Computed values

[DFT-PBE] HfSnSe4 (R-3m): unit cell volume (hexagonal axes, Z = 3) = 453.5 Å³
[MACE-MPA-0 (machine-learned potential)] ZrTa5N6 (#12): cell volume (Z = 2) = 271.9 Å³, volume per atom = 11.33 Å³
[DFT-PBEsol] RbCl2F (Cm): volume of the conventional unit cell (Z = 2) = 249.4 Å³
[r²SCAN+rVV10] Sc3SbTe2 (#71): unit-cell volume (12 atoms) = 302.3 Å³
[DFT (r2SCAN)] La5Pd2Ga3 (#63): cell volume V (40 atoms) = 1055 Å³
[r²SCAN+D3(BJ)-ATM] InAgOTe (#156): unit cell volume = 89.29 Å³, number of formula units Z = 1, volume per atom = 22.32 Å³
[DFT-PBE] KPt2Te3 (#166): unit cell volume (hexagonal axes, Z = 6) = 1137 Å³
[PET-OMAD-S (machine-learned potential)] B2 MgAg (Pm-3m): unit cell volume (Z = 1) = 35.30 Å³
[r²SCAN+rVV10] Rb2HgGa2Cl6 (#2): conventional cell volume (11 atoms) = 364.9 Å³
[SevenNet-l3i5 (machine-learned potential)] TiFeS2 (P-3m1): volume of the conventional unit cell = 56.99 Å³, number of formula units Z = 1
[r²SCAN+rVV10] KLa3TeSe2 (P4/nmm): unit cell volume = 506.4 Å³, number of atoms in the cell = 14
[DFT (r2SCAN)] BaTeS2O8 (C2/m): unit cell volume (Z = 2) = 354.0 Å³
[PET-MAD-S 1.6+D3(BJ) (machine-learned potential)] Ba2SnTiO6 (#123): unit cell volume (10 atoms) = 133.3 Å³
[DFT (r2SCAN)] Hf2Ta2C3 (#160): unit cell volume (hexagonal axes) = 275.9 Å³, number of formula units Z = 3
[DFT-PBE] GaAlS3 (#31): volume of the conventional unit cell = 237.1 Å³, number of formula units Z = 2
[revTPSS] YCo3B2 (P6/mmm): conventional cell volume = 63.40 Å³, number of formula units Z = 1, volume per atom = 10.57 Å³